DFT results

compound & symmetry & theory & remark & Curie-Weiss temperature θ_CW [K] & experiment \\
\hline
Gd3YO6 (gadolinium yttrium oxide) & Cmc2_1, no. 36 & DFT-r2SCAN & - & -20 & - \\
Y12Co5Te (yttrium cobalt telluride) & Immm, no. 71 & DFT-r2SCAN & - & 280 & - \\
NaLiTcBr6 (sodium lithium technetium bromide) & P-31c, no. 163 & r2SCAN+rVV10 & - & -44 & - \\
corundum-type Co4Nb2O9 & - & r2SCAN+U & - & -8.9 & Curie-Weiss temperature -10 K \\
FePdTeO6 & C2, no. 5 & r2SCAN+U & Some of its fitted couplings may be false, so none of these values can be relied on & -13 & - \\
Li4IrO5 (lithium iridium oxide) & P-1, no. 2 & DFT-r2SCAN & - & -187 & - \\
CsFePO4·6H2O & Imm2 & r2SCAN+U & - & -0.36 & - \\
CdMn3I8 & R-3m & r2SCAN+U+rVV10 & - & 0.085 & - \\
MnIn2TiO6 (manganese indium titanium oxide) & R3, no. 146 & r2SCAN+U & - & 2.4 & - \\
Rb2GdP2S7 & C2, no. 5 & r2SCAN+rVV10 & - & -0.43 & - \\
Ba4Sr2La2Co4O15 & Cc, no. 9 & DFT-r2SCAN & - & -247 & - \\
pyrochlore gadolinium pyrogermanate & - & DFT-r2SCAN & - & -24 & - \\
NaVS2 (sodium vanadium sulfide) & R3m, no. 160 & DFT-r2SCAN & - & -162 & - \\
Sr3GdRhO6 (strontium gadolinium rhodium oxide) & R-3c, no. 167 & DFT-r2SCAN & - & -0.31 & - \\
V-Sn compound V7Sn & I4/mmm, no. 139 & DFT-r2SCAN & - & -410 & - \\
RbAgPdF5 (rubidium silver palladium fluoride) & Imma, no. 74 & DFT-r2SCAN & - & 16 & - \\
Rb2WCl6 & C2/m & r2SCAN+U+rVV10 & - & -9.7 & - \\
Co-In compound CoIn2 & P-1, no. 2 & DFT-r2SCAN & - & 541 & - \\
YFeIrGe2 (yttrium iron iridium germanide) & I-4m2, no. 119 & DFT-r2SCAN & - & -651 & - \\
LaMnC (lanthanum manganese carbide) & P4/nmm, no. 129 & DFT-r2SCAN & - & 750 & - \\
Ti2Co3Ge (titanium cobalt germanide) & P6_3/mmc, no. 194 & DFT-r2SCAN & - & 23 & - \\
CaVSeO6 & P-31c, no. 163 & DFT-r2SCAN & - & -82 & - \\
(NH4)2Ni(H2P2O7)2·2H2O & P-1, no. 2 & r2SCAN+U+rVV10 & - & -0.25 & - \\
V-Au compound V3Au & Cmmm, no. 65 & DFT-r2SCAN & The state that began with all its spins parallel has moments of quite other sizes, and lies 20 meV per spin above this order in r2SCAN, which is far less than in the model. So its spins don't follow the model, and none of these values can be relied on & -605 & - \\